Computed values

As3 Ga5 P1 Sb1 (No. 44) was studied in DFT-PBEsol, where its lowest ω<sub>opt</sub>(Γ) (< 0 if imaginary) equals 48.94 cm⁻¹, its isotropic average of the lattice thermal conductivity tensor at 300 K equals 18.75 W/mK and its isotropic average of the lattice thermal conductivity tensor at 300 K in the absence of isotopic disorder equals 19.05 W/mK. Within DFT-r2SCAN, Ge1 In1 Ru3 Si1 (No. 139) is found to have a lowest ω<sub>opt</sub>(Γ) (< 0 if imaginary) of -45.90 cm⁻¹. Within DFT-r2SCAN, BaGa (R-3m) is found to have a lowest ω<sub>opt</sub>(Γ) (< 0 if imaginary) of 38.52 cm⁻¹. Within DFT-PBEsol, Mg1 P2 Rb4 (No. 166) is found to have a lowest ω<sub>opt</sub>(Γ) (< 0 if imaginary) of 38.04 cm⁻¹.